crystal	symmetry	functional	remark	result
AlGaAs2(112) [P-4m2] [zincblende (110)]/MgGeAs2(110) [I-42d]	-	r²SCAN+rVV10 with HSE06 band edges	not checked against measurements	valence offset (film less substrate) 0.06 eV; conduction offset (film less substrate) 0.30 eV
K2RhO3	P63/mcm	r²SCAN	-	energy above hull 2 meV/atom; cohesive energy 3.90 eV/atom; density 4.39 g/cm³